Simulation summary

According to PBEsol, LiZnGe in P4/nmm (wavelength: 633, thickness: 10) has a smallest principal plasma frequency ħω_p of 3.72 eV, a width of the transparency window above the lowest plasmon of 0.00 eV, a reflectance R at λ = 633 nm of 60 %, a plasmonic FOM (−Re ε/Im ε) at 633 nm of 0.20, a CIE 1976 lightness (L*) of 68 and an a* (redness/greenness) of 18.